Simulation summary

Task: estimate the r2SCAN result for Ga2TiF8 (space group C2/m).
Answer: cell volume per atom 13 Å3/atom

Q: What does r2SCAN+rVV10 give for KCuRhBr6 (space group C2)?
A: The conduction-band density-of-states effective mass is 6.3 m_e, the N_c at 300 K is 4e+20 per cm³, the separation between the lowest conduction band and the next one of the same spin is 1.24 eV, the separation between the spin-up and spin-down conduction band minima is 1.25 eV, the effective hole mass is 7.1 m_e and the valence-band density-of-states effective mass is 4.8 m_e.

Q: What does r2SCAN give for Sr3Zn2Ga2 (space group C2/m)?
A: The ΔE_f is -0.4 eV/atom.

Task: estimate the r2SCAN result for VAs (space group I41md).
Answer: min. optical phonon freq. at Γ (imag. as negative) 159.5 1/cm